{"formula": "La2CoNiO6", "sg": "R-3", "xc": "PBE+U", "unit-cell volume (hexagonal axes, 30 atoms) [Å³]": 350.4}